Calculated properties

[DFT-HSE06] monoclinic Ag3CdPt (No. 8): cell volume V = 174.7 Å³, number of atoms in the cell = 10
[DFT-r2SCAN] tetragonal B2N3Ni2Sc3 (No. 139): unit cell volume (20 atoms) = 206.8 Å³
[DFT-PBEsol] Al (aluminium): unit cell volume (4 atoms) = 64.71 Å³
[r²SCAN+U] rhombohedral Al2MgO6Ti (No. 146): volume of the unit cell (hexagonal axes, 30 atoms) = 279.6 Å³
[DFT-r2SCAN] monoclinic Na2S6Sc2Te (No. 12): unit cell volume (22 atoms) = 497.0 Å³
[r²SCAN+D3(BJ)] chalcopyrite AGS: unit cell volume = 338.7 Å³, number of atoms in the cell = 16, volume per atom = 21.17 Å³
[revPBE] CdSc2S4 (Fd-3m): unit cell volume (56 atoms) = 1298 Å³
[PET-OMat-S (machine-learned potential)] CsCl-type RuSi: cell volume (Z = 1) = 25.31 Å³
[r²SCAN+U] triclinic MoO7P2 (No. 2): cell volume = 137.0 Å³, number of atoms in the cell = 10
[DFT-r2SCAN] rhombohedral Al2GaO6Sc (No. 146): cell volume (hexagonal axes, 30 atoms) = 286.2 Å³
[r²SCAN+D3(BJ)] triclinic C34H54Te2 (No. 2) (remark: doubtful: the cell isn't fully relaxed): cell volume = 763.9 Å³, number of atoms in the cell = 90
[PET-MAD-S 1.6 (machine-learned potential)] tetragonal BN4ScY2 (No. 119): unit-cell volume = 198.8 Å³, number of formula units Z = 2, volume per atom = 12.42 Å³
[DFT-r2SCAN] monoclinic GeRu2Si (No. 4): cell volume V (8 atoms) = 109.3 Å³
[DFT-PBEsol] tetragonal Al2GaInSb4 (No. 115): cell volume V = 242.2 Å³, number of formula units Z = 1
[DFT-r2SCAN] rhombohedral As2KPd4 (No. 166): volume of the conventional unit cell (hexagonal axes) = 420.8 Å³, number of atoms in the cell = 21, volume per atom = 20.04 Å³
[DFT-r2SCAN] rhombohedral AuBa3IrRa3 (No. 146): conventional cell volume (hexagonal axes) = 1321 Å³, number of atoms in the cell = 24, volume per atom = 55.06 Å³
[TM] AuB4 (R-3m): volume of the unit cell (hexagonal axes) = 128.9 Å³, number of atoms in the cell = 15
[r²SCAN+rVV10] monoclinic C14H8AgN5 (No. 15): cell volume = 1186 Å³, number of formula units Z = 4
[r²SCAN-L] trigonal AlIn2N3 (No. 164): volume of the unit cell (Z = 1) = 67.45 Å³
[SCAN+rVV10] triclinic TaAs2 (tantalum diarsenide) (No. 2): unit cell volume (Z = 2) = 105.9 Å³, volume per atom = 17.65 Å³
[DFT-PBEsol] Si2P2O (Cmc21): cell volume = 360.1 Å³, number of formula units Z = 4, volume per atom = 18.00 Å³
[PET-OMat-S (machine-learned potential)] trigonal Ga3PSb2 (No. 156): conventional cell volume (12 atoms) = 322.4 Å³
[r²SCAN+rVV10] Ca3CuAg (P21/m): volume of the conventional unit cell (Z = 2) = 274.4 Å³
[revTPSS] tetragonal Pb4Se5Sn (No. 139): conventional cell volume = 571.7 Å³, number of atoms in the cell = 20
[GFN1-xTB (tight binding)] monoclinic As7Ga8P (No. 8): cell volume (32 atoms) = 762.8 Å³
[DFT-r2SCAN] Si (elemental silicon): volume of the unit cell (8 atoms) = 161.0 Å³
[DFT-HSE06] rhombohedral AgIn4Ni2 (No. 166): conventional cell volume (hexagonal axes) = 421.0 Å³, number of atoms in the cell = 21
[PET-MAD-S 1.6 (machine-learned potential)] orthorhombic IrSi2Ta (No. 31): unit cell volume (Z = 2) = 114.3 Å³
[DFT-PBE] Mg2Si (Fm-3m): cell volume (12 atoms) = 257.8 Å³, volume per atom = 21.48 Å³
[DFT-r2SCAN] cubic MnTiW2 (No. 216): volume of the unit cell (16 atoms) = 232.0 Å³
[vdW-DF-cx] tetragonal AgF5Li4 (No. 139): volume of the unit cell (20 atoms) = 215.3 Å³, volume per atom = 10.76 Å³
[DFT-PBEsol] trigonal CHfW (No. 156): unit cell volume = 41.32 Å³, number of atoms in the cell = 3